First-principles data

PBEsol run on ZrAuAl in F4̄3m finished: unit cell volume (Z = 4) = 244.5 Å³